DFT results

rMS-RPBEl run on ZnSnF6 (R-3) finished: volume of the conventional unit cell (hexagonal axes, 24 atoms) = 367.8 Å³